DFT-r2SCAN predicts that ScPdZn11 (space group C2/m) has a ħω_p (intraband, unscreened) of 5.29 eV, a smallest principal value of unscreened ħω_p of 5.02 eV, an energy of the lowest plasmon mode of 12.56 eV, a localized surface plasmon resonance quality factor −ε_1/ε_2 at 633 nm of 0.35, a solar absorptance of an opaque sample of 32 % and a daylight transmission at 10 nm thickness of 23 %.

DFT-r2SCAN predicts that LaNi3Rh2 (space group Cmmm) has a ħω_p (intraband, unscreened) of 4.25 eV, a smallest principal value of unscreened ħω_p of 4.03 eV, an energy of the lowest plasmon mode of 9.73 eV, a localized surface plasmon resonance quality factor −ε_1/ε_2 at 633 nm of 0.48, a solar absorptance of an opaque sample of 33 % and a daylight transmission at 10 nm thickness of 20 %.

DFT-r2SCAN gives Mg2Pd4InSb (space group R-3m) a ħω_p (intraband, unscreened) of 6.37 eV, a smallest principal value of unscreened ħω_p of 5.98 eV, an energy of the lowest plasmon mode of 14.12 eV, a localized surface plasmon resonance quality factor −ε_1/ε_2 at 633 nm of 1.1, a solar absorptance of an opaque sample of 34 % and a daylight transmission at 10 nm thickness of 58 %.

DFT-r2SCAN gives BaPt4Sn12 (space group Im-3) a ħω_p (intraband, unscreened) of 3.19 eV, an energy of the lowest plasmon mode of 13.27 eV, a solar absorptance of an opaque sample of 36 %, a daylight transmission at 10 nm thickness of 21 % and an average interband ε₂ between 800 and 2500 nm of 58.

DFT-r2SCAN gives ScPd7Sb2 (space group I4/mmm) a ħω_p (intraband, unscreened) of 4.13 eV, a smallest principal value of unscreened ħω_p of 4.00 eV, a localized surface plasmon resonance quality factor −ε_1/ε_2 at 633 nm of 0.08, a solar absorptance of an opaque sample of 41 %, a daylight transmission at 10 nm thickness of 18 % and a hyperbolic spectral bandwidth Δ(ħω) of 0.00 eV.

DFT-r2SCAN predicts that Ca3Mg7Pd4 (space group C2/m) has a ħω_p (intraband, unscreened) of 4.39 eV, a smallest principal value of unscreened ħω_p of 3.93 eV, an energy of the lowest plasmon mode of 9.83 eV, a localized surface plasmon resonance quality factor −ε_1/ε_2 at 633 nm of 1.9, a solar absorptance of an opaque sample of 22 % and a daylight transmission at 10 nm thickness of 43 %.

DFT-r2SCAN gives Ca3Ni2Zn9 (space group Immm) a ħω_p (intraband, unscreened) of 4.41 eV, a smallest principal value of unscreened ħω_p of 3.70 eV, an energy of the lowest plasmon mode of 12.11 eV, a localized surface plasmon resonance quality factor −ε_1/ε_2 at 633 nm of 0.60, a solar absorptance of an opaque sample of 30 % and a daylight transmission at 10 nm thickness of 27 %.

DFT-r2SCAN predicts that Y2NiAs2 (space group P6_3/mmc) has a ħω_p (intraband, unscreened) of 2.15 eV, a smallest principal value of unscreened ħω_p of 1.63 eV, an energy of the lowest plasmon mode of 0.58 eV, a width of the transparency window above the plasmon of 0.00 eV, a solar absorptance of an opaque sample of 58 % and a daylight transmission at 10 nm thickness of 34 %.

DFT-r2SCAN predicts that MgIrSn3 (space group C2/m) has a ħω_p (intraband, unscreened) of 3.31 eV, a smallest principal value of unscreened ħω_p of 3.00 eV, an energy of the lowest plasmon mode of 14.15 eV, a solar absorptance of an opaque sample of 42 %, a daylight transmission at 10 nm thickness of 21 % and a hyperbolic spectral bandwidth Δ(ħω) of 0.00 eV.

DFT-r2SCAN predicts that CaLaIr4Ga4 (space group P4/mmm) has a ħω_p (intraband, unscreened) of 3.61 eV, a smallest principal value of unscreened ħω_p of 3.05 eV, an energy of the lowest plasmon mode of 14.05 eV, a solar absorptance of an opaque sample of 46 %, a daylight transmission at 10 nm thickness of 26 % and a hyperbolic spectral bandwidth Δ(ħω) of 0.00 eV.

DFT-r2SCAN gives Cu6Au2Ga (space group C2/m) a ħω_p (intraband, unscreened) of 6.42 eV, a smallest principal value of unscreened ħω_p of 5.75 eV, a localized surface plasmon resonance quality factor −ε_1/ε_2 at 633 nm of 1.1, a solar absorptance of an opaque sample of 25 %, a daylight transmission at 10 nm thickness of 31 % and a hyperbolic spectral bandwidth Δ(ħω) of 0.00 eV.

DFT-r2SCAN predicts that tetragonal GeP has a ħω_p (intraband, unscreened) of 8.24 eV, a smallest principal value of unscreened ħω_p of 3.12 eV, an energy of the lowest plasmon mode of 18.74 eV, an onset of interband transitions of 1.30 eV and a solar absorptance of an opaque sample of 38 %.

DFT-r2SCAN gives CaCu2As2 (space group I4/mmm) a ħω_p (intraband, unscreened) of 4.00 eV, a smallest principal value of unscreened ħω_p of 3.92 eV, an energy of the lowest plasmon mode of 15.29 eV, a localized surface plasmon resonance quality factor −ε_1/ε_2 at 633 nm of 0.18 and a solar absorptance of an opaque sample of 52 %.

DFT-r2SCAN gives LaZrPt (space group P4/nmm) a ħω_p (intraband, unscreened) of 4.20 eV, a smallest principal value of unscreened ħω_p of 4.11 eV, an energy of the lowest plasmon mode of 11.12 eV, a solar absorptance of an opaque sample of 46 %, a daylight transmission at 10 nm thickness of 26 % and a hyperbolic spectral bandwidth Δ(ħω) of 0.00 eV.

DFT-r2SCAN gives ZrTiCu (space group P4/mmm) a ħω_p (intraband, unscreened) of 3.01 eV, a smallest principal value of unscreened ħω_p of 2.22 eV, an energy of the lowest plasmon mode of 14.59 eV, a localized surface plasmon resonance quality factor −ε_1/ε_2 at 633 nm of 0.17, a solar absorptance of an opaque sample of 38 % and a daylight transmission at 10 nm thickness of 17 %.

DFT-r2SCAN gives Mo2Al8Si (space group C2/m) a ħω_p (intraband, unscreened) of 3.06 eV, a smallest principal value of unscreened ħω_p of 2.63 eV, an energy of the lowest plasmon mode of 17.97 eV, a solar absorptance of an opaque sample of 48 %, a daylight transmission at 10 nm thickness of 18 % and a hyperbolic spectral bandwidth Δ(ħω) of 0.00 eV.

DFT-r2SCAN predicts that Zr3NbRu2 (space group P4/mmm) has a ħω_p (intraband, unscreened) of 5.06 eV, a smallest principal value of unscreened ħω_p of 4.00 eV, an energy of the lowest plasmon mode of 11.30 eV, a localized surface plasmon resonance quality factor −ε_1/ε_2 at 633 nm of 0.09, a solar absorptance of an opaque sample of 39 % and a daylight transmission at 10 nm thickness of 21 %.

DFT-r2SCAN predicts that ordered Ba0.5Ca0.5Pt5 (space group Pmmm) has a ħω_p (intraband, unscreened) of 4.59 eV, a smallest principal value of unscreened ħω_p of 4.19 eV, an energy of the lowest plasmon mode of 22.82 eV, a localized surface plasmon resonance quality factor −ε_1/ε_2 at 633 nm of 0.35, a solar absorptance of an opaque sample of 33 % and a daylight transmission at 10 nm thickness of 21 %.

DFT-r2SCAN predicts that HfTiAg2Ge4 (space group P4mm) has a ħω_p (intraband, unscreened) of 4.01 eV, a smallest principal value of unscreened ħω_p of 3.42 eV, an energy of the lowest plasmon mode of 16.59 eV, a localized surface plasmon resonance quality factor −ε_1/ε_2 at 633 nm of 0.11, a solar absorptance of an opaque sample of 39 % and a daylight transmission at 10 nm thickness of 19 %.

DFT-r2SCAN predicts that HfNb2Re3 (space group P4/mmm) has a ħω_p (intraband, unscreened) of 5.84 eV, a smallest principal value of unscreened ħω_p of 5.57 eV, an energy of the lowest plasmon mode of 14.93 eV, a solar absorptance of an opaque sample of 41 %, a daylight transmission at 10 nm thickness of 16 % and a hyperbolic spectral bandwidth Δ(ħω) of 0.00 eV.

DFT-r2SCAN predicts that Sc4NiPd2Zn (space group R-3m) has a ħω_p (intraband, unscreened) of 5.20 eV, a smallest principal value of unscreened ħω_p of 5.01 eV, an energy of the lowest plasmon mode of 12.51 eV, a localized surface plasmon resonance quality factor −ε_1/ε_2 at 633 nm of 0.37, a solar absorptance of an opaque sample of 40 % and a daylight transmission at 10 nm thickness of 51 %.

DFT-r2SCAN predicts that NbRh3 (space group P63/mmc) has a ħω_p (intraband, unscreened) of 5.39 eV, a smallest principal value of unscreened ħω_p of 5.27 eV, an energy of the lowest plasmon mode of 10.23 eV, a solar absorptance of an opaque sample of 38 %, a daylight transmission at 10 nm thickness of 8 % and a hyperbolic spectral bandwidth Δ(ħω) of 0.00 eV.

DFT-r2SCAN gives TiCrB (space group C2/m) a ħω_p (intraband, unscreened) of 3.76 eV, a smallest principal value of unscreened ħω_p of 3.47 eV, an energy of the lowest plasmon mode of 21.93 eV, a solar absorptance of an opaque sample of 44 %, a daylight transmission at 10 nm thickness of 18 % and a hyperbolic spectral bandwidth Δ(ħω) of 0.00 eV.

DFT-r2SCAN predicts that NbMo3B4 (space group Amm2) has a ħω_p (intraband, unscreened) of 5.26 eV, a localized surface plasmon resonance quality factor −ε_1/ε_2 at 633 nm of 0.11, a solar absorptance of an opaque sample of 37 %, a daylight transmission at 10 nm thickness of 24 %, a hyperbolic spectral bandwidth Δ(ħω) of 0.00 eV and an average interband ε₂ between 800 and 2500 nm of 48.

DFT-r2SCAN predicts that half-Heusler MnAuSn has a ħω_p (intraband, unscreened) of 5.86 eV, an energy of the lowest plasmon mode of 12.76 eV, a solar absorptance of an opaque sample of 44 %, a daylight transmission at 10 nm thickness of 36 % and an average interband ε₂ between 800 and 2500 nm of 14.

DFT-r2SCAN gives BaRh12B6 (space group R-3m) a ħω_p (intraband, unscreened) of 3.17 eV, a smallest principal value of unscreened ħω_p of 2.93 eV, an energy of the lowest plasmon mode of 23.98 eV, a localized surface plasmon resonance quality factor −ε_1/ε_2 at 633 nm of 0.18, a solar absorptance of an opaque sample of 38 % and a daylight transmission at 10 nm thickness of 21 %.

DFT-r2SCAN predicts that Y2Pd (space group I4/mmm) has a ħω_p (intraband, unscreened) of 4.15 eV, a smallest principal value of unscreened ħω_p of 3.89 eV, an energy of the lowest plasmon mode of 11.30 eV, a localized surface plasmon resonance quality factor −ε_1/ε_2 at 633 nm of 0.30, a solar absorptance of an opaque sample of 45 % and a daylight transmission at 10 nm thickness of 34 %.

DFT-r2SCAN gives Mg2InSn2 (space group Cmmm) a ħω_p (intraband, unscreened) of 8.03 eV, a smallest principal value of unscreened ħω_p of 7.33 eV, an energy of the lowest plasmon mode of 12.32 eV, a localized surface plasmon resonance quality factor −ε_1/ε_2 at 633 nm of 1.2, a solar absorptance of an opaque sample of 21 % and a daylight transmission at 10 nm thickness of 22 %.

DFT-r2SCAN predicts that Y2Ir3Zn (space group R-3m) has a ħω_p (intraband, unscreened) of 3.76 eV, a smallest principal value of unscreened ħω_p of 3.54 eV, an energy of the lowest plasmon mode of 12.40 eV, a localized surface plasmon resonance quality factor −ε_1/ε_2 at 633 nm of 0.02, a solar absorptance of an opaque sample of 39 % and a daylight transmission at 10 nm thickness of 22 %.

DFT-r2SCAN predicts that Ca2LaCu2Zn2Si4 (space group Immm) has a ħω_p (intraband, unscreened) of 3.07 eV, a smallest principal value of unscreened ħω_p of 2.22 eV, an energy of the lowest plasmon mode of 14.02 eV, a solar absorptance of an opaque sample of 51 %, a daylight transmission at 10 nm thickness of 31 % and a hyperbolic spectral bandwidth Δ(ħω) of 0.00 eV.

DFT-r2SCAN predicts that MoCr2 (space group Fd-3m) has a ħω_p (intraband, unscreened) of 3.51 eV, an energy of the lowest plasmon mode of 10.88 eV, a solar absorptance of an opaque sample of 37 %, a daylight transmission at 10 nm thickness of 11 % and an average interband ε₂ between 800 and 2500 nm of 51.

DFT-r2SCAN gives Y2ScAl3 (space group P4/mmm) a ħω_p (intraband, unscreened) of 3.51 eV, a smallest principal value of unscreened ħω_p of 3.01 eV, an energy of the lowest plasmon mode of 13.90 eV, a solar absorptance of an opaque sample of 42 %, a daylight transmission at 10 nm thickness of 17 % and a hyperbolic spectral bandwidth Δ(ħω) of 0.00 eV.